| formula | space group | theory | result |
|---|---|---|---|
| BaGeB2S6 | P1 | r2SCAN | E_hull 0.0 meV/atom; E_coh per atom 4.53 eV atom⁻¹; volumetric mass density 3.54 g/cm3 |
| Li3CeSe3 | R-3 | r2SCAN | E_hull 7 meV/atom; E_coh per atom 4.03 eV atom⁻¹; volumetric mass density 3.98 g/cm3 |
| RbCoVCl6 | C2 | r2SCAN+U+rVV10 | E_hull 32 meV/atom; volumetric mass density 2.75 g/cm3 |
| SrCu(CO3)2 | P-1 | r2SCAN+U | E_hull 21 meV/atom; volumetric mass density 3.83 g/cm3 |
| RaMn2O(PO4)2 | C2 | r2SCAN+U | E_hull 26 meV/atom; volumetric mass density 4.72 g/cm3; energy of formation including the spin-orbit interaction -2.549 eV atom⁻¹ |
| Mg2HgZnSe4 | I-42m | r2SCAN+rVV10 | E_hull 29 meV/atom; E_coh per atom 3.09 eV atom⁻¹; volumetric mass density 5.09 g/cm3; energy of formation including the spin-orbit interaction -0.980 eV atom⁻¹ |
| Ba2LuInS5 | Cmc21 | r2SCAN+rVV10 | E_hull 6 meV/atom; E_coh per atom 5.04 eV atom⁻¹; volumetric mass density 5.12 g/cm3 |
| C20H12Cd3N2O12 | P-1 | r2SCAN+rVV10 | E_hull 169 meV/atom; E_coh per atom 5.26 eV atom⁻¹; volumetric mass density 2.84 g/cm3 |
| LaBiS3 | P21/m | r2SCAN+rVV10 | E_hull 45 meV/atom; E_coh per atom 4.66 eV atom⁻¹; volumetric mass density 5.68 g/cm3; energy of formation including the spin-orbit interaction -1.393 eV atom⁻¹ |
| C12H4N2S2 | P-1 | r2SCAN+rVV10 | E_hull 380 meV/atom; E_coh per atom 5.61 eV atom⁻¹; volumetric mass density 1.67 g/cm3 |
| K2WBr4Cl2 | C2/m | r2SCAN+U+rVV10 | E_hull 1 meV/atom; volumetric mass density 4.13 g/cm3 |
| C12H13BN8 | P21 | r2SCAN+rVV10 | E_hull 185 meV/atom; E_coh per atom 5.02 eV atom⁻¹; volumetric mass density 1.48 g/cm3 |